compound & space group & method & remark & result \\
\hline
RuNiTi$_{2}$ & P4/mmm & RPBE & - & cell volume 57.90 Å³; number of formula units Z 1 \\
Ti$_{2}$Ni & I4/mmm & r2SCAN & - & cell volume (Z = 2) 86.64 Å³ \\
Mg$_{3}$TiPt$_{4}$ & P4/mmm & r2SCAN & - & cell volume 123.9 Å³; number of atoms in the cell 8; volume per atom 15.49 Å³ \\
TaVMoIr & F$\bar{4}$3m & r2SCAN & - & cell volume (16 atoms) 242.3 Å³; volume per atom 15.14 Å³ \\
Mg$_{2}$ZrAg$_{3}$ & P4/mmm & r2SCAN & - & cell volume 112.3 Å³; number of atoms in the cell 6 \\
KTiTaO$_{5}$ & Pnma & PBEsol & - & cell volume 447.7 Å³; number of formula units Z 4 \\
Nb2MoRu4Ag & P4/mmm & r2SCAN & - & cell volume (Z = 1) 122.5 Å³ \\
ScTa$_{2}$C$_{3}$ & P$\bar{3}$m1 & r2SCAN & - & cell volume (6 atoms) 68.88 Å³; volume per atom 11.48 Å³ \\
Y$_{4}$Sc$_{2}$Zn$_{3}$C$_{3}$ & C2/c & r2SCAN & - & cell volume 927.4 Å³; number of atoms in the cell 48 \\
Hf3N2 & P63mc & r2SCAN & - & cell volume 138.6 Å³; number of atoms in the cell 10 \\
Ca$_{2}$Cu$_{2}$In & C2/c & r2SCAN & - & cell volume 445.4 Å³; number of atoms in the cell 20 \\
cubic perovskite barium ruthenium trioxide & - & RPBE & doubtful & cell volume (Z = 1) 68.28 Å³; volume per atom 13.66 Å³ \\
AlBNP & P3m1 & r2SCAN & - & cell volume 45.80 Å³; number of atoms in the cell 4; volume per atom 11.45 Å³ \\
In$_{6}$AlAs$_{5}$Sb$_{2}$ & R3m & PBEsol & - & cell volume (hexagonal axes) 1228 Å³; number of formula units Z 3 \\
Sc & Im-3m & PBE & - & cell volume 49.60 Å³; number of atoms in the cell 2 \\
rock-salt rubidium iodide & - & r2SCAN & - & cell volume (Z = 4) 406.1 Å³; volume per atom 50.77 Å³ \\
NiTeO4 & P21/c & r2SCAN+U & - & cell volume 132.2 Å³; number of formula units Z 2; volume per atom 11.02 Å³ \\
Nb8Al & I4/mmm & PET-OMAD-S (machine-learned potential) & - & cell volume (18 atoms) 313.5 Å³; volume per atom 17.42 Å³ \\
Cs2KRuCl6 & Fm-3m & r2SCAN+rVV10 & - & cell volume 1181 Å³; number of formula units Z 4 \\
Hf6WSi & Pm-3 & PBEsol & - & cell volume 153.7 Å³; number of formula units Z 1 \\
Mg$_{5}$Zn$_{4}$O$_{9}$ & C2/m & r2SCAN & - & cell volume (Z = 2) 341.6 Å³ \\
AcGaO & Cmcm & r2SCAN+rVV10 & - & cell volume 278.6 Å³; number of formula units Z 4 \\
AlB2-type HfB2 & P6/mmm & PBE & - & cell volume (3 atoms) 29.66 Å³ \\
BaCa$_{2}$Au$_{3}$ & Cmcm & PBE & - & cell volume 696.0 Å³; number of atoms in the cell 24; volume per atom 29.00 Å³ \\
beta-YPS & C2/m & PET-MAD-S 1.6 (machine-learned potential) & - & cell volume (22 atoms) 286.9 Å³ \\
KLiTe2 & Pnma & r2SCAN+rVV10 & - & cell volume (16 atoms) 509.0 Å³ \\
chromium gallium carbide MAX phase & - & PBEsol & - & cell volume 86.41 Å³; number of atoms in the cell 8 \\
RhSn$_{4}$ & R$\bar{3}$m & r2SCAN & - & cell volume (hexagonal axes) 729.9 Å³; number of formula units Z 6 \\
Co6PtGe4 & P3m1 & PBEsol & - & cell volume (Z = 1) 140.4 Å³ \\
SrZnSSe & R3m & SCAN+rVV10 & - & cell volume (hexagonal axes, Z = 3) 271.1 Å³ \\
pyrite-type manganese ditelluride & - & r2SCAN+D3 & D3 may have made this false & cell volume 326.4 Å³; number of atoms in the cell 12 \\
Ti2WCu & Fm-3m & PET-OMat-S (machine-learned potential) & - & cell volume (Z = 4) 243.1 Å³; volume per atom 15.20 Å³ \\